Ba₄Mn₃ZrO₁₂ (R3̄m, #166) was studied in r²SCAN+U, where its calculated minimum direct band gap equals 2.76 eV.
Within HSE06, TmAgTe₂ (P3̄m1, #164) (remark: 4f levels left out) is found to have a calculated minimum direct band gap of 1.99 eV and a calculated Eg (with SOC) of 1.00 eV.